Calculations on rhombohedral ordered YSc$_{0.5}$Ga$_{0.5}$N$_2$ in R$\bar{3}$m with DFT-PBEsol yield a heat capacity at constant pressure at 300 K of 82.36 J/(mol K), an entropy at 298.15 K of 80.96 J/(mol K) and a long-wavelength refractive index (mean over directions) of 3.229.
In the lab, RbI (Fm-3m) at ambient pressure shows a heat capacity of 53.18 J/(mol K) (298 K) and a standard entropy of 28.21 cal/(mol K) (298 K). With DFT-PBEsol, we obtain for rock-salt rubidium iodide (RbI) in Fm$\bar{3}$m (at p = 1 GPa) a heat capacity at constant pressure at 300 K of 51.26 J/(mol K) and an entropy at 298.15 K of 112.52 J/(mol K).
In the lab, KI (Fm-3m) at ambient pressure shows a heat capacity of 52.93 J/(mol K) (298 K) and a standard entropy of 106.4 J/(mol K) (298 K). Calculations on rock-salt potassium iodide (KI) (at p = 3 GPa) with DFT-PBEsol yield a heat capacity at constant pressure at 300 K of 49.88 J/(mol K) and an entropy at 298.15 K of 95.06 J/(mol K).
With DFT-PBEsol, we obtain for trigonal ordered Mg$_{0.5}$Zn$_{0.5}$Se in P3m1 a heat capacity at constant pressure at 300 K of 46.74 J/(mol K), an entropy at 298.15 K of 70.54 J/(mol K) and a long-wavelength refractive index (mean over directions) of 2.445.
With DFT-PBEsol, we obtain for rhombohedral Li1 Te2 Y1 in R$\bar{3}$m a heat capacity at constant pressure at 300 K of 99.32 J/(mol K), an entropy at 298.15 K of 162.00 J/(mol K) and a long-wavelength refractive index (mean over directions) of 3.024.